DFT results

- CdZnSSe (space group P3m1, trigonal): GGA-PBEsol unit cell volume 96.30 Å³, number of formula units Z 1
- PdPtGeSi (space group Pm, monoclinic): GGA-PBEsol unit cell volume 123.2 Å³, number of formula units Z 2, volume per atom 15.39 Å³
- RuVN (space group P3m1, trigonal): r2SCAN+rVV10 volume of the conventional unit cell (9 atoms) 94.59 Å³
- K2Au2SeS5 (space group C2, monoclinic): HSE unit cell volume 596.1 Å³, number of formula units Z 2
- Ti2CAl MAX phase (space group P63/mmc): GGA-PBEsol unit-cell volume (Z = 2) 109.0 Å³, volume per atom 13.62 Å³
- SnMo4S3Se7 (space group P3m1, trigonal): r2SCAN+rVV10 unit cell volume (Z = 1) 311.3 Å³
- FeO (space group I4/mmm, tetragonal): GGA-PBEsol (remark: not the ground state) volume of the unit cell 38.69 Å³, number of formula units Z 2, volume per atom 9.674 Å³
- Ba2Mg4Cu11 (space group P-3m1, trigonal): r²SCAN cell volume V (Z = 1) 350.4 Å³
- LiSb3O4I2 (space group Amm2, orthorhombic): r²SCAN unit cell volume (Z = 2) 390.3 Å³
- Ba3CaSe4 (space group Pm-3m, cubic): PET-OMAD-S (machine-learned potential) conventional cell volume (8 atoms) 265.9 Å³
- Hf2MoIn (space group P4/mmm, tetragonal): SCAN+rVV10 volume of the conventional unit cell 77.87 Å³, number of formula units Z 1
- HfTiSn2 (space group P4/mmm): r2SCAN+rVV10 cell volume 81.71 Å³, number of formula units Z 1, volume per atom 20.43 Å³
- Cs16K2Ti4O17 (space group P-1, triclinic): r²SCAN unit cell volume 991.0 Å³, number of atoms in the cell 39
- C6H4ClN3 (space group Fdd2): rVV10 unit-cell volume 2509 Å³, number of atoms in the cell 224
- HfZrVN2 (space group Cm, monoclinic): r²SCAN unit cell volume 253.4 Å³, number of atoms in the cell 20
- TiPtAl2 (space group P4/mmm, tetragonal): LAK volume of the unit cell 61.94 Å³, number of formula units Z 1, volume per atom 15.48 Å³